Computed values

PbSe2 in C2/m
functional: r2SCAN+rVV10
energy above the ground-state hull: 98 meV/atom
E_coh per atom: 3.18 eV atom⁻¹
ρ_calc: 6.74 g/cm3
SOC-corrected formation energy: -0.282 eV atom⁻¹

La2AlRhO6 in Fm-3m
functional: r²SCAN
energy above the ground-state hull: 66 meV/atom
E_coh per atom: 6.33 eV atom⁻¹
ρ_calc: 7.25 g/cm3

C21H16OS in P-1
functional: r2SCAN+rVV10
energy above the ground-state hull: 174 meV/atom
E_coh per atom: 5.28 eV atom⁻¹
ρ_calc: 1.37 g/cm3

Rb2Sc2NpS6 in C2/m
functional: r2SCAN+rVV10
energy above the ground-state hull: 0.0 meV/atom
E_coh per atom: 5.03 eV atom⁻¹
ρ_calc: 3.86 g/cm3
SOC-corrected formation energy: -1.991 eV atom⁻¹

Zn2(O2)F4 in Cm
functional: r2SCAN+rVV10
energy above the ground-state hull: 71 meV/atom
E_coh per atom: 3.49 eV atom⁻¹
ρ_calc: 3.93 g/cm3

Ba3ZnTiWO9 in P63mc
functional: r²SCAN
energy above the ground-state hull: 9 meV/atom
E_coh per atom: 5.98 eV atom⁻¹
ρ_calc: 6.83 g/cm3
SOC-corrected formation energy: -2.927 eV atom⁻¹

In3AsSe2S in Pmn21
functional: r2SCAN+rVV10
energy above the ground-state hull: 36 meV/atom
E_coh per atom: 3.35 eV atom⁻¹
ρ_calc: 5.09 g/cm3

Cd(H2PO4)2·2H2O in P21/c
functional: r2SCAN+rVV10
energy above the ground-state hull: 0.0 meV/atom
E_coh per atom: 4.24 eV atom⁻¹
ρ_calc: 2.87 g/cm3
lab value: Cd(H2PO4)2(H2O)2 (phase not stated): density = 2.74 g/cm³

Li5InBr8 in F-43m
functional: r2SCAN+rVV10
energy above the ground-state hull: 47 meV/atom
E_coh per atom: 3.10 eV atom⁻¹
ρ_calc: 3.77 g/cm3

Mn2Os(CN)6 in P-31m
functional: r²SCAN
energy above the ground-state hull: 130 meV/atom
E_coh per atom: 5.97 eV atom⁻¹
ρ_calc: 3.56 g/cm3
SOC-corrected formation energy: -0.034 eV atom⁻¹

ZnCoF6 in R-3
functional: r2SCAN+U
energy above the ground-state hull: 0.0 meV/atom
ρ_calc: 4.40 g/cm3

Li4Y3PuTe8 in R-3m
functional: r2SCAN+rVV10
energy above the ground-state hull: 2 meV/atom
E_coh per atom: 4.18 eV atom⁻¹
ρ_calc: 5.63 g/cm3
SOC-corrected formation energy: -1.466 eV atom⁻¹

LaCu3Rh4O12 in Im-3
functional: r²SCAN
energy above the ground-state hull: 0.0 meV/atom
E_coh per atom: 4.84 eV atom⁻¹
ρ_calc: 7.50 g/cm3

Fr2NaNdBr6 in Fm-3m
functional: r2SCAN+rVV10
remark: 4f levels left out
energy above the ground-state hull: 0.0 meV/atom
ρ_calc: 4.88 g/cm3
SOC-corrected formation energy: -2.063 eV atom⁻¹

SrBi2O(BO3)2 in P63/m
functional: r2SCAN+rVV10
energy above the ground-state hull: 0.0 meV/atom
E_coh per atom: 5.60 eV atom⁻¹
ρ_calc: 6.92 g/cm3
SOC-corrected formation energy: -2.224 eV atom⁻¹

CaYCr2O8 in F222
functional: r2SCAN+U
energy above the ground-state hull: 21 meV/atom
ρ_calc: 3.76 g/cm3